First-principles data

Task: estimate the r2SCAN+rVV10 result for a film of KSmS2(10-11) (R-3m) on Si(100) (Fd-3m), lattice match 4.
Answer: interface separation energy 1.09 J/m2, shortest distance across the interface 2.21 Å and interface dipole -2.11 eV

Task: estimate the r2SCAN+rVV10 result for a film of LaAlO3(10-14) (R-3c) on LaFeO3(100) (Pnma).
Answer: interface separation energy 3.35 J/m2, shortest distance across the interface 1.89 Å and interface dipole -0.165 eV